At the r²SCAN+U level, ScZrV2O6 [P1] shows a vibrational entropy at 50 K of 5 J/(mol K), a vibrational entropy at 100 K of 29 J/(mol K), a vibrational entropy at 200 K of 100 J/(mol K), a vibrational entropy at 298 K of 168 J/(mol K), a vibrational entropy at 600 K of 318 J/(mol K) and a vibrational entropy at 1000 K of 440 J/(mol K).
At the r²SCAN+U level, Ba2MnNbO6 [C2/c] shows a vibrational entropy at 50 K of 15 J/(mol K), a vibrational entropy at 100 K of 58 J/(mol K), a vibrational entropy at 200 K of 149 J/(mol K), a vibrational entropy at 298 K of 224 J/(mol K), a vibrational entropy at 600 K of 379 J/(mol K) and a vibrational entropy at 1000 K of 502 J/(mol K).
At the r2SCAN meta-GGA level, BaNb2N4 [Cc] shows a vibrational entropy at 50 K of 21.7 J/(mol K), a vibrational entropy at 100 K of 54.6 J/(mol K), a vibrational entropy at 200 K of 114.1 J/(mol K), a vibrational entropy at 298 K of 161.7 J/(mol K), a vibrational entropy at 600 K of 264.6 J/(mol K) and a vibrational entropy at 1000 K of 349.3 J/(mol K).
According to r2SCAN meta-GGA, GeSiO4 [I-4] has a vibrational entropy at 50 K of 8.4 J/(mol K), a vibrational entropy at 100 K of 26.4 J/(mol K), a vibrational entropy at 200 K of 64.2 J/(mol K), a vibrational entropy at 298 K of 97.8 J/(mol K), a vibrational entropy at 600 K of 177.6 J/(mol K) and a vibrational entropy at 1000 K of 246.6 J/(mol K).